Simulation summary

Ni2Pd4Ge3 (Amm2) (-1% biaxial strain in the (001) plane) was studied in r2SCAN, where its longest Ni–neighbour distance in the first coordination sphere equals 3.139 angstrom.